crystal, space group, theory, remark, c [Å]
C2H6Mg, P21/c, r2SCAN+D3(BJ), doubtful, 7.252